Within PBEsol, SrVNO2 in P4mm is found to have a cell volume (5 atoms) of 60.99 Å³.